First-principles data

Formula  Method  log₁₀ τ_SRH [s]
Al₁Ga₁₈In₁₇N₃₆ (8 nm thick) with Ba-O defects  HSE06 multiphonon and radiative capture coefficients in Shockley-Read-Hall statistics  -7.86
Ba center in 6-nm-thick Ga₂₃In₁₃N₃₆  HSE06 multiphonon and radiative capture coefficients in Shockley-Read-Hall statistics  -8.53